Simulation summary

Task: estimate the r2SCAN+U result for Ac2FeNpO8 (actinium iron neptunium oxide) in #2.
Answer: effective hole mass 8° away from the [01−1] direction 4.0 m₀, hole effective mass mh* at 20° from [010] 10 m₀ and mh at 6° to the (100) plane normal 11 m₀

Q: What does DFT-r2SCAN give for Lu2GeO5 in Pnma?
A: The b-axis hole effective mass is 1.7 m₀ and the hole mass parallel to the c-axis is 2.5 m₀.

Q: What does r2SCAN+U give for Na2Fe2NpO6 (sodium iron neptunium oxide) in #8?
A: The b-axis hole effective mass is 28 m₀.

Q: What does DFT-r2SCAN give for Cs2Sb3O(PO4)3 in #2?
A: The effective hole mass 16° away from the [110] direction is 4.8 m₀, the effective hole mass 4° away from the [1−10] direction is 6.7 m₀ and the hole mass 5° off the ab-plane normal is 33 m₀.

Q: What does DFT-r2SCAN give for TlZn4Sb3O12 in #146?
A: The hole effective mass in the ab plane is 3.4 m₀ and the hole mass parallel to the c-axis is 2.2 m₀.

Task: estimate the DFT-r2SCAN result for CsK2NpO5 (cesium potassium neptunium oxide) in #71.
Answer: b-axis hole effective mass 3.7 m₀, hole mass along the a-axis 3.8 m₀ and hole mass parallel to the c-axis 4.5 m₀

Q: What does DFT-r2SCAN give for K2Li2P2O7 in #15?
A: The hole effective mass at 6° from the a axis is 4.3 m₀, the b-axis hole effective mass is 5.1 m₀ and the hole mass 6° off the ab-plane normal is 16 m₀.

Task: estimate the r2SCAN+U result for Cs2Fe2O(PO4)2 in #2.
Answer: hole mass 14° off the ab-plane normal 12 m₀, hole effective mass at 14° from the a axis 21 m₀ and hole mass 11° off the (010) normal 42 m₀

Q: What does DFT-r2SCAN give for LiScHfS4 (lithium scandium hafnium sulfide) in #74?
A: The hole mass along the a-axis is 0.83 m₀, the hole mass parallel to the c-axis is 0.99 m₀ and the b-axis hole effective mass is 1.1 m₀.

Task: estimate the DFT-r2SCAN result for CsCuF4 (cesium copper fluoride) in #140.
Answer: hole effective mass in the ab plane 20 m₀ and hole mass parallel to the c-axis 10 m₀

Task: estimate the r2SCAN+rVV10 result for C20H24N6NiO4 in #2.
Answer: hole mass 12° off the ab-plane normal 21 m₀ and hole effective mass mh* at 2° from [010] 44 m₀

Task: estimate the r2SCAN+rVV10 result for Ba8Sb4OF2 in I4/mmm.
Answer: hole effective mass in the ab plane 0.30 m₀ and hole mass parallel to the c-axis 5.0 m₀